According to DFT (r2SCAN), tetragonal VMn3Ni12 [P4/mmm] has a unit cell volume of 177.6 Å³ and a number of atoms in the cell of 16.

According to optB88-vdW, rock-salt TaC [Fm-3m] has a conventional cell volume (Z = 4) of 90.14 Å³ and a volume per atom of 11.27 Å³.